Simulation summary

Formula  Space group  Method  Constant-volume heat capacity CV at 298 K (MLIP, harmonic approximation) [J/(mol K)]
NiSi2O5  P2/c  PET-OMat, harmonic, at constant volume, on a structure that the potential relaxed and DFT didn't  130.4